According to r2SCAN+D3(BJ), Be2Zn4S2TeSe3 (C2) (remark: doubtful: it includes the strain energy of another functional's geometry) has an alloy formation enthalpy from the Imm2 parent compounds BeZn2SSe2 and BeZn2STe2 of 8.252 meV atom⁻¹.